DFT results

r2SCAN+D4 predicts that BiGeTe2I [R3m] has a unit cell volume (hexagonal axes) of 508.9 Å³ and a number of atoms in the cell of 15.

SevenNet-0 (machine-learned potential) gives AlGa3Se4 [C2] a unit cell volume of 394.2 Å³ and a number of formula units Z of 2.

DFT-PBEsol gives TiRhAgSn [F-43m] a unit cell volume (Z = 4) of 263.0 Å³.

r2SCAN+rVV10 gives CuGePTe [R3m] a unit cell volume (hexagonal axes) of 273.7 Å³, a number of formula units Z of 3 and a volume per atom of 22.81 Å³.

DFT (r2SCAN) gives ScNbNi14 [P4/mmm] a unit cell volume (16 atoms) of 182.1 Å³ and a volume per atom of 11.38 Å³.

DFT-PBEsol gives LaLuO3 [Pnma] a unit cell volume (Z = 4) of 288.6 Å³.

r2SCAN+rVV10 gives Cu(IO3)3 [R-3] a unit cell volume (hexagonal axes) of 1068 Å³ and a number of formula units Z of 6.

PET-MAD-S 1.6 (machine-learned potential) predicts that BaAg2As2 [I4/mmm] has a unit cell volume (10 atoms) of 234.7 Å³.

DFT (r2SCAN) gives cubic Laves phase HfCo2 a unit cell volume of 325.7 Å³ and a number of formula units Z of 8.

BEEF-vdW gives bismuth antimonate (BiSbO4) [P1] a unit cell volume (12 atoms) of 171.5 Å³.

r2SCAN+D3(BJ)-ATM predicts that defect stannite zinc gallium selenide has a unit cell volume of 331.2 Å³ and a number of formula units Z of 2.

SevenNet-0 (machine-learned potential) gives Ni3PdSi4 [I4mm] a unit cell volume (Z = 2) of 197.3 Å³ and a volume per atom of 12.33 Å³.

DFT-PBEsol gives ordered InTe0.5S0.5 [Pmn21] a unit cell volume (8 atoms) of 219.6 Å³.

hybrid DFT (HSE06) predicts that ordered CdS0.75Se0.25 [Cm] has a unit cell volume of 422.2 Å³ and a number of atoms in the cell of 16.

DFT (r2SCAN) predicts that V5Sn [Cmmm] has a unit cell volume of 173.3 Å³ and a number of atoms in the cell of 12.

DFT (r2SCAN) predicts that Ti6O [P-31m] has a unit cell volume of 106.6 Å³ and a number of formula units Z of 1.

DFT-PBE predicts that Ti6InSb [Pm-3] has a unit cell volume (Z = 1) of 143.8 Å³.

r2SCAN+SOC gives Zr3Ta5N6 [C2/m] a unit cell volume of 348.9 Å³ and a number of formula units Z of 2.

r2SCAN+rVV10+SOC gives InSbSeTe2 [R3m] a unit cell volume (hexagonal axes, 15 atoms) of 452.3 Å³.

PET-OMat-S (machine-learned potential) gives palladium silicide (Pd2Si) [P4/nmm] a unit cell volume of 89.21 Å³, a number of atoms in the cell of 6 and a volume per atom of 14.87 Å³.

r2SCAN-L predicts that Pt3Au [Cmmm] has a unit cell volume (8 atoms) of 129.7 Å³.

DFT (r2SCAN) gives LiMgAl4V6O16 [R3m] a unit cell volume (hexagonal axes) of 829.9 Å³, a number of formula units Z of 3 and a volume per atom of 9.880 Å³.

DFT (r2SCAN) gives Mg2FeRh4Ge [P4/mmm] a unit cell volume (Z = 1) of 110.7 Å³.

r2SCAN+rVV10 gives SrCaSi [F-43m] a unit cell volume of 401.5 Å³ and a number of atoms in the cell of 12.

PET-OMat-S (machine-learned potential) gives CdHg5Te6 [C2] a unit cell volume (24 atoms) of 805.8 Å³ and a volume per atom of 33.58 Å³.

DFT (r2SCAN) predicts that 3C-germanium carbide has a unit cell volume of 95.52 Å³, a number of formula units Z of 4 and a volume per atom of 11.94 Å³.

DFT (r2SCAN) gives Ca3TaO4 [P2/c] a unit cell volume of 200.6 Å³ and a number of formula units Z of 2.

DFT-PBEsol gives Cd2HgSe3 [P-4m2] a unit cell volume (Z = 2) of 340.4 Å³ and a volume per atom of 28.36 Å³.

rigid-ion Morse (force field) predicts that SZO (SrZrO3) [R3m] (remark: doubtful) has a unit cell volume (hexagonal axes, Z = 3) of 215.7 Å³.

r2SCAN+rVV10 gives C14H14F6N2O6S2 [P-1] a unit cell volume of 444.4 Å³, a number of formula units Z of 1 and a volume per atom of 10.10 Å³.

PET-OMat-S (machine-learned potential) predicts that YIn2GaN4 [P-42m] has a unit cell volume of 123.9 Å³ and a number of formula units Z of 1.

DFT (r2SCAN) gives Mg4NiAu3 [P4/mmm] a unit cell volume (8 atoms) of 132.5 Å³ and a volume per atom of 16.56 Å³.